DFT-r2SCAN run on Y2FeIr4Ge3 (space group #115) finished: formation enthalpy = -0.8 eV per atom
DFT-r2SCAN run on V3Ru (space group Fm-3m) finished: formation enthalpy = -0.3 eV per atom
DFT-r2SCAN run on Mg2Hg2ZnTe5 (space group #160) finished: formation enthalpy = -0.6 eV per atom
DFT-r2SCAN run on ordered Zr2Si0.5Sn0.5 (space group #97) finished: formation enthalpy = -0.6 eV per atom
DFT-r2SCAN run on Hf10Pt3B17 (space group #63) finished: formation enthalpy = -1.1 eV per atom
DFT-r2SCAN run on Sr2Au4ZnSi3 (space group P-4m2) finished: formation enthalpy = -0.5 eV per atom
DFT-HSE06 run on silver gallium diselenide (space group #72) (remark: doubtful: it relaxed to a cell whose proportions differ from the given one's by over 8%) finished: formation enthalpy = -0.5 eV per atom; vs lab value: AgGaSe2 (I-42d): formation enthalpy = -239.4 kJ/mol (298 K, EMF)
r2SCAN+rVV10 run on KTl2BrF2 (space group P21/m) finished: formation enthalpy = -1.9 eV per atom
rMS-RPBEl run on Y3Tl3ZrTe8 (space group #166) finished: formation enthalpy = -1.1 eV per atom
DFT-r2SCAN run on Ba2SF2 (space group #164) finished: formation enthalpy = -3.5 eV per atom
revPBE+D3 run on tantalum(V) chloride (space group #12) finished: formation enthalpy = -1.5 eV per atom; vs lab value: formation enthalpy = -859 kJ/mol (monoclinic, 298 K)
r2SCAN+rVV10 run on HgInAsSe (space group #160) finished: formation enthalpy = -0.3 eV per atom